Calculated properties

GGA-PBEsol predicts that triclinic Li<sub>5</sub>V<sub>4</sub>N<sub>8</sub> in P1 has a net magnetic moment of 0.00 μB per formula unit.

r²SCAN gives trigonal ZnIr<sub>2</sub>Se<sub>4</sub> in P-3m1 a net magnetic moment of 0.00 μB per formula unit.

DFT-LDA predicts that NaLiSi2 in C2/c has a net magnetic moment of 0.00 μB per formula unit.

r²SCAN+rVV10 predicts that NaLaSe2 in R-3m has a net magnetic moment of 0.00 μB per formula unit.

r²SCAN+rVV10 predicts that Ta2Ni4Ir3Se in I4/mmm has a net magnetic moment of 0.00 μB per formula unit.

GGA-PBEsol gives monoclinic CuPdCo<sub>4</sub>Pt<sub>2</sub> in P2/m (remark: another spin order may be lower) a net magnetic moment of 7.92 μB per formula unit.

rSCAN gives rhombohedral caesium hexafluoroosmate(V) in R-3m (remark: other calculations of this phase find no net moment) a net magnetic moment of 3.00 μB per formula unit.

r²SCAN gives monoclinic CaB<sub>2</sub>C<sub>14</sub> in Pm a net magnetic moment of 0.00 μB per formula unit.